C11H9BrCl2O2 (P-1, No. 2)
functional: r2SCAN+rVV10
nearest neighbours (C–H): 1.08 Å
nearest neighbours (C–O): 1.22 Å
nearest neighbours (C–C): 1.35 Å
nearest neighbours (C–Cl): 1.73 Å
nearest neighbours (C–Br): 2.00 Å

Y8Te4SeS3 (R-3m)
functional: r2SCAN+rVV10
nearest neighbours (Y–S): 2.73 Å
nearest neighbours (Y–Se): 2.82 Å
nearest neighbours (Y–Te): 3.07 Å

GaUCl6 (C2/m, No. 12)
functional: r2SCAN+rVV10
nearest neighbours (U–Cl): 2.52 Å
nearest neighbours (Ga–Cl): 2.87 Å

RaMn(CO3)F2 (P63/m, No. 176)
functional: r2SCAN+U
nearest neighbours (C–O): 1.28 Å
nearest neighbours (Mn–F): 2.06 Å
nearest neighbours (Ra–F): 2.91 Å

Ru5InSi4 (P4/mmm, No. 123)
functional: r²SCAN
nearest neighbours (Ru–Si): 2.44 Å
nearest neighbours (Ru–In): 2.86 Å

Y3Pt4Ge4 (Immm, No. 71)
functional: r²SCAN
nearest neighbours (Pt–Ge): 2.52 Å
nearest neighbours (Y–Ge): 2.98 Å

La6GaSn2 (P-62m, No. 189)
functional: r²SCAN
nearest neighbours (La–Ga): 3.14 Å
nearest neighbours (La–Sn): 3.35 Å

Sr2AgN (R3m)
functional: r2SCAN+rVV10
nearest neighbours (Sr–N): 2.59 Å
nearest neighbours (Sr–Ag): 3.31 Å

SrSnSe2 (R-3m, No. 166)
functional: r2SCAN+rVV10
nearest neighbours (Sn–Se): 3.05 Å
nearest neighbours (Sr–Se): 3.10 Å

BaPt3P2 (C2/m, No. 12)
functional: r²SCAN
nearest neighbours (Pt–P): 2.32 Å
nearest neighbours (Ba–Pt): 3.26 Å

Er3CrS6 (Pnnm, No. 58)
functional: r²SCAN
nearest neighbours (Cr–S): 2.34 Å
nearest neighbours (Er–S): 2.68 Å

TiTa2O6 (C2/m)
functional: r2SCAN+U
nearest neighbours (Ta–O): 1.91 Å
nearest neighbours (Ti–O): 2.00 Å